{"formula": "Lu2Ni21B6", "sg": "Fm-3m", "xc": "r2SCAN", "Lu-site Vzz [×10²¹ V/m²]": 0.00, "B-site Vzz [×10²¹ V/m²]": 0.21, "electric field gradient asymmetry η at the boron nucleus": 0.00, "absolute value of the nuclear quadrupole coupling constant of boron [MHz]": 0.205, "highest NQR transition frequency for B [MHz]": 0.102}
{"formula": "TlMgScCl6", "sg": "P-31c", "xc": "r2SCAN+rVV10", "second-order elastic constant C11 [GPa]": 48.9, "second-order elastic constant C12 [GPa]": 23.4, "second-order elastic constant C13 [GPa]": 17.4, "second-order elastic constant C33 [GPa]": 19.3, "second-order elastic constant C44 [GPa]": 10.4, "second-order elastic constant C15 [GPa]": 5.9}